Computed values

MgCdS2 (I-42d, No. 122) by LDA => volume of the unit cell 364.3 Å³, number of formula units Z 4
Sn2GeSi (Pmm2, No. 25) by GGA-PBEsol => volume of the unit cell 110.3 Å³, number of formula units Z 1
SnPt3S2Se6 (P2/m, No. 10) by PBE+D3(BJ) => volume of the unit cell (Z = 1) 249.3 Å³
Si2CGe (P3m1, No. 156) by HSE => volume of the unit cell 181.9 Å³, number of formula units Z 3
La5NS4 (R-3m) by GGA-PBEsol => volume of the unit cell (hexagonal axes, Z = 3) 690.9 Å³
spinel Zn2SiO4 by GGA-PBEsol => volume of the unit cell (Z = 8) 543.6 Å³
MnRuO3 (R3c, No. 161) by PET-OMat-S (machine-learned potential) (remark: doubtful: it relaxed to a cell whose proportions differ from the given one's by over 8%) => volume of the unit cell (hexagonal axes, Z = 6) 333.2 Å³
NaKAuAs (Ama2, No. 40) by HSEsol+SOC => volume of the unit cell 411.0 Å³, number of atoms in the cell 16
K2HfSe3 (Cmc21, No. 36) by GGA-PBE => volume of the unit cell (Z = 4) 802.3 Å³
pyrochlore La2Zr2O7 by r²SCAN => volume of the unit cell (Z = 8) 1265 Å³, volume per atom 14.37 Å³
LiBiCl6 (P312, No. 149) by r²SCAN => volume of the unit cell 202.1 Å³, number of atoms in the cell 8
Pd2GeSi (Pmn21, No. 31) by GGA-PBE => volume of the unit cell (8 atoms) 126.5 Å³
MgZn2-type PuOs2 by GGA-PBEsol => volume of the unit cell (12 atoms) 207.3 Å³
Ta3NbW2Mo2 (I4mm, No. 107) by MACE-MPA-0 (machine-learned potential) => volume of the unit cell (16 atoms) 272.0 Å³, volume per atom 17.00 Å³
Pb2CdSnS4 (I4/mmm, No. 139) by GGA-PBEsol => volume of the unit cell 762.6 Å³, number of formula units Z 4
K3TeI (R3c, No. 161) by r2SCAN+rVV10 => volume of the unit cell (hexagonal axes, 30 atoms) 1507 Å³
Ag15CuCd8Ge8Se32 (P-4, No. 81) by HSEsol => volume of the unit cell (64 atoms) 1626 Å³
Nd2PdPb (P21/m) by r²SCAN => volume of the unit cell (8 atoms) 226.4 Å³
Ho-211 (BaHo2CuO5) by r2SCAN+U => volume of the unit cell (36 atoms) 484.9 Å³
SrCaGe4O10 (P1) by MACE-MPA-0 (machine-learned potential) => volume of the unit cell 195.1 Å³, number of formula units Z 1
BaSrO4 (I422, No. 97) by MACE-MPA-0 (machine-learned potential) => volume of the unit cell 187.6 Å³, number of formula units Z 2, volume per atom 15.63 Å³
TiBe2 (Fd-3m, No. 227) by GGA-PBEsol => volume of the unit cell 259.7 Å³, number of atoms in the cell 24
CsInO2 (I-42d) by r²SCAN => volume of the unit cell 336.3 Å³, number of formula units Z 4
Ba35GdGe15SiO4 (Pm, No. 6) by r²SCAN => volume of the unit cell (56 atoms) 2010 Å³